Computed values

With DFT-r2SCAN, we obtain for ordered K0.5Na0.5Ba2IrO6 (P-1, No. 2) (remark: the crystal is unstable) an energy to give off O2 of -1.12 eV per molecule.